{"formula": "orthorhombic AlIrHf", "sg": "Cmcm, No. 63", "case": "Mössbauer hyperfine parameters of 193Ir", "xc": "r2SCAN", "Ir isomer shift relative to Ir metal [mm/s]": 1.45}
{"formula": "trigonal La2CF2", "sg": "P-3m1, No. 164", "xc": "r2SCAN", "cell volume per atom [Å^3/atom]": 18.2}
{"formula": "monoclinic UBi2Na3Se6", "sg": "C2/m, No. 12", "xc": "HSE06", "calculated energy band gap [eV]": 1.28}
{"formula": "MnAuZn2", "sg": "I-4m2", "xc": "PBEsol", "bulk modulus B [GPa]": 128}
{"formula": "orthorhombic Au2Ta", "sg": "Immm, No. 71", "xc": "r2SCAN", "formation energy from the elements [eV per atom]": -0.06}
{"formula": "anticotunnite magnesium silicide", "case": "at 8 GPa", "xc": "r2SCAN", "density of states N(E) averaged over approximately EF ± 0.4 eV [states/eV per atom]": 0.150}
{"formula": "Li2Mn(SO4)2", "sg": "P21/c", "case": "at 300 K", "xc": "r²SCAN+U", "median phonon mean free path for heat conduction [nm]": 13, "median group velocity of heat-carrying phonons [km s⁻¹]": 2.8}
{"formula": "Bi(HSeO3)(SeO3)", "sg": "Cmc21", "xc": "HSE06", "calculated min. direct gap [eV]": 5.22, "calculated Eg^SOC [eV]": 4.49, "calculated smallest direct gap including spin–orbit coupling (SOC) [eV]": 4.65}
{"formula": "MoRh5", "sg": "Cmmm", "xc": "r2SCAN", "cell volume per atom [Å^3/atom]": 14.0}
{"formula": "tetragonal AlHg2CuSe4", "sg": "I-42m, No. 121", "xc": "PET-OMat-S (machine-learned potential)", "wavenumber of the lowest-lying optical phonon at the Brillouin zone centre (negative if imaginary) [cm⁻¹]": 29.47}
{"formula": "tetragonal Y4TbN5", "sg": "I4/mmm, No. 139", "xc": "HSE06", "remark": "4f levels left out", "calculated min. direct gap [eV]": 1.13}
{"formula": "rhombohedral antimony selenide", "sg": "R-3m, No. 166", "xc": "Boltzmann equation in r²SCAN+rVV10", "mean relative phonon linewidth at 300 K (BTE, r2SCAN) [%]": 11.10}
{"formula": "L10 IrNb", "xc": "r2SCAN", "single-crystal elastic constant C13 [GPa]": 206.7, "single-crystal elastic constant C33 [GPa]": 464.5, "single-crystal elastic constant C44 [GPa]": 137.1, "polycrystalline Poisson's ratio ν (Hill average)": 0.326, "polycrystalline longitudinal sound velocity [km s⁻¹]": 5.320, "transverse acoustic velocity vT in polycrystalline form [km s⁻¹]": 2.704}
{"formula": "defect chalcopyrite ZnGa2Te4", "sg": "I-4", "xc": "r²SCAN shifted to the HSE06 gap+SOC", "calculated absorption onset energy minus bandgap [eV]": 0.38, "direct optical absorption onset E_onset at 10 μm⁻¹ [eV]": 2.45, "absorption coefficient at 589 nm from direct transitions [per μm]": 1.4, "maximum theoretical PV efficiency for a 0.5-micrometer-thick absorber (direct absorption only) [%]": 20.3}
{"formula": "trigonal Ac3LiB2O8", "sg": "P-3m1, No. 164", "xc": "HSE06", "calculated min. direct gap [eV]": 6.10, "calculated Eg^SOC [eV]": 5.82, "calculated smallest direct gap including spin–orbit coupling (SOC) [eV]": 5.90}
{"formula": "hexagonal Ti6Ge2As", "sg": "P-62m, No. 189", "xc": "r2SCAN", "spectral width of the indefinite-permittivity range [eV]": 0.00, "absorptive part ε2 of the interband dielectric function averaged from 800 to 2500 nm": 41}